Calculated properties

The Be-Zn pair (Beᵢ–Zn_Ga) in wurtzite gallium(III) nitride was studied in HSE06 (remark: shallow levels aren't counted), where its only stable charge equals 1 e.